{"formula": "GaSr2Ge6", "sg": "C2/m, No. 12", "xc": "r²SCAN", "cell volume [Å³]": 827.3, "number of formula units Z": 4}
{"formula": "Pt3PdTi4Si4", "sg": "P-43m, No. 215", "xc": "PET-OMAD-S (machine-learned potential)", "unit cell volume (Z = 1) [Å³]": 198.5}
{"formula": "Ga3NSb2", "sg": "I-4m2, No. 119", "xc": "MACE-MPA-0 (machine-learned potential)", "remark": "doubtful: it relaxed to a cell whose proportions differ from the given one's by over 8%", "cell volume [Å³]": 265.9, "number of formula units Z": 2, "volume per atom [Å³]": 22.16}
{"formula": "anti-Ruddlesden-Popper Ba4Sb2O", "xc": "r²SCAN", "unit cell volume [Å³]": 511.1, "number of formula units Z": 2, "volume per atom [Å³]": 36.51}
{"formula": "Al3InNSb3", "sg": "R3m, No. 160", "xc": "SevenNet-l3i5 (machine-learned potential)", "unit-cell volume (hexagonal axes, Z = 3) [Å³]": 632.9}
{"formula": "W2VTa", "sg": "Fm-3m, No. 225", "xc": "HSE", "unit cell volume (Z = 4) [Å³]": 248.9}
{"formula": "InV2C", "sg": "P63/mmc, No. 194", "xc": "PET-OMat-S (machine-learned potential)", "cell volume (Z = 2) [Å³]": 107.9}
{"formula": "Pb4In6Zn", "sg": "I4/mmm, No. 139", "xc": "r²SCAN", "cell volume [Å³]": 617.8, "number of atoms in the cell": 22}
{"formula": "Sn3Ca2Sr5N2", "sg": "Cmmm, No. 65", "xc": "r²SCAN", "cell volume (Z = 2) [Å³]": 664.6}
{"formula": "nickel digermanide (NiGe2)", "sg": "C2/m, No. 12", "xc": "SevenNet-0 (machine-learned potential)", "conventional cell volume (Z = 4) [Å³]": 185.3, "volume per atom [Å³]": 15.44}
{"formula": "TiZr3O8", "sg": "Pm, No. 6", "xc": "r²SCAN", "volume of the conventional unit cell [Å³]": 164.0, "number of formula units Z": 1}
{"formula": "TaSr3LiO6", "sg": "R-3c, No. 167", "xc": "SevenNet-l3i5 (machine-learned potential)", "cell volume (hexagonal axes) [Å³]": 959.2, "number of formula units Z": 6, "volume per atom [Å³]": 14.53}
{"formula": "titanium monoselenide (TiSe)", "sg": "P63/mmc, No. 194", "xc": "revPBE", "cell volume V [Å³]": 70.37, "number of formula units Z": 2}
{"formula": "NbZr2HfN4", "sg": "P-6m2, No. 187", "xc": "GGA-PBE", "volume of the unit cell (Z = 1) [Å³]": 93.60}
{"formula": "TlHBr2", "sg": "I4/mcm", "xc": "LDA", "cell volume (16 atoms) [Å³]": 395.5}
{"formula": "Mo2LaO6", "sg": "P21, No. 4", "xc": "r²SCAN+U", "unit cell volume [Å³]": 251.5, "number of formula units Z": 2}
{"formula": "Sn2VO6", "sg": "C2/m, No. 12", "xc": "HISS", "unit-cell volume (18 atoms) [Å³]": 207.3}
{"formula": "C7H17NaO10", "sg": "P21", "xc": "r²SCAN+rVV10", "cell volume (Z = 2) [Å³]": 560.0, "volume per atom [Å³]": 8.000}
{"formula": "Ba3Mg7Zn2", "sg": "R-3m", "xc": "r²SCAN", "unit cell volume (hexagonal axes) [Å³]": 1066, "number of atoms in the cell": 36}
{"formula": "zirconium trisulfide (ZrS3)", "sg": "P21/m, No. 11", "xc": "PBE+D3(BJ)", "remark": "doubtful", "volume of the unit cell (8 atoms) [Å³]": 161.9}
{"formula": "PtSnS2Se2", "sg": "Cm, No. 8", "xc": "rev-vdW-DF2", "conventional cell volume (Z = 2) [Å³]": 269.6, "volume per atom [Å³]": 22.47}
{"formula": "zeta′-GaAg2", "xc": "PET-OMat-S (machine-learned potential)", "unit cell volume [Å³]": 156.1, "number of atoms in the cell": 9}
{"formula": "SnSi2", "sg": "P6/mmm, No. 191", "xc": "PET-OMat-S (machine-learned potential)", "cell volume [Å³]": 61.77, "number of atoms in the cell": 3}
{"formula": "InSb2Se4Br", "sg": "C2/m, No. 12", "xc": "r²SCAN+rVV10", "unit-cell volume [Å³]": 887.0, "number of atoms in the cell": 32}
{"formula": "Hf3Sc2N5", "sg": "I4/mmm, No. 139", "xc": "r²SCAN", "conventional cell volume (20 atoms) [Å³]": 229.4}
{"formula": "TaLa2N3O", "sg": "Immm, No. 71", "xc": "HSE", "unit cell volume [Å³]": 206.1, "number of atoms in the cell": 14}
{"formula": "CuCo2Ru3", "sg": "Amm2, No. 38", "xc": "GGA-PBEsol", "unit cell volume (Z = 2) [Å³]": 145.5}
{"formula": "copper selenite (CuSeO3)", "sg": "P-1, No. 2", "xc": "r²SCAN+U", "conventional cell volume (Z = 6) [Å³]": 406.5}
{"formula": "VRbI3", "sg": "P63/mmc, No. 194", "xc": "HSE", "remark": "not the ground state", "volume of the conventional unit cell [Å³]": 401.2, "number of atoms in the cell": 10, "volume per atom [Å³]": 40.12}
{"formula": "Fe8MnZn3O16", "sg": "P-4m2, No. 115", "xc": "r²SCAN+U", "unit cell volume (28 atoms) [Å³]": 303.8, "volume per atom [Å³]": 10.85}
{"formula": "NbPb2ScO6", "sg": "Amm2, No. 38", "xc": "GGA-PBE", "volume of the unit cell (20 atoms) [Å³]": 287.7, "volume per atom [Å³]": 14.38}
{"formula": "gallium arsenide (GaAs)", "xc": "r²SCAN", "conventional cell volume (8 atoms) [Å³]": 182.0}